Simulation summary

BN, C migration by the interstitial mechanism, zinc-blende, charge +2 | RPA+ on HSE06's orbitals (remark: this method missed its lab check) | migration energy E$_m$ for 3D transport: 1.48 eV
Hg5ZnS3Se3 (P3m1) | HSE | calculated largest gap near E$_F$: 0.282 eV | calculated HOMO-LUMO gap: 0.282 eV
W2Al4Si (P2/m), (31-1) surface | r²SCAN | γ$_{surf}$: 2.0 J/m²
GeSbTe$_3$ (#11), +1.5% [010]/[100] shear strain | LDA (remark: doubtful) | DOS within ~0.2 eV of E$_F$: 0.573 states/eV per atom
Pd$_2$Ga (#194) | r²SCAN | elastic constant C$_{11}$: 233 GPa | elastic constant C$_{12}$: 210 GPa | elastic constant C$_{13}$: 100 GPa | elastic constant C$_{33}$: 253 GPa | elastic constant C$_{44}$: 33.3 GPa
ZrAg$_5$ (#123) | EAM (force field) | C44: 51.74 GPa | Poisson's ratio (Voigt–Reuss–Hill average): 0.381 | polycrystalline longitudinal sound velocity: 3.729 km/s | transverse wave speed c$_T$ in a polycrystalline solid: 1.636 km/s | Debye temperature derived from elastic moduli: 209.1 K
Hg3AsS4Cl (P63mc), holes | r2SCAN + spin-orbit coupling | peak τ-scaled power factor σS²/τ at 600 K: 20 ×10¹⁰ W/(m K² s) | peak τ-scaled power factor σS²/τ at 900 K: 25 ×10¹⁰ W/(m K² s)
tetragonal RaY2PdO5 (P4/mbm) | r²SCAN | energy separation between the two highest valence bands: 0.00 eV
Lu$_3$Si$_5$ contact to N-terminated diamond(111) | r2SCAN with HSE06 band edges (remark: this method failed its lab check) | Φ$_{Bn}$: 1.53 eV | Φ$_{Bp}$: 3.76 eV
Ba$_2$PtAu (#11) | r²SCAN | elastic constant C$_{11}$: 58.5 GPa | elastic constant C$_{12}$: 31.9 GPa | elastic constant C$_{13}$: 26.2 GPa | elastic constant C$_{22}$: 57.1 GPa | elastic constant C$_{23}$: 36.3 GPa | elastic constant C$_{33}$: 60.4 GPa
SrNb$_4$O$_6$ (#123), for T = 600 K | r²SCAN | cubic anharmonicity of the forces at classical thermal amplitudes as a percentage of the harmonic term: 20 | % of heat-carrying phonon scattering from 4ph processes: 22 | percentage contribution of tunneling to thermal conductivity: 18
Tl$_3$La$_2$BiTe$_6$ (#12) | r2SCAN+rVV10 | absolute value of eQV_zz/h at the bismuth nucleus: 109 MHz | position of the highest-frequency peak in the bismuth NQR spectrum: 18.0 MHz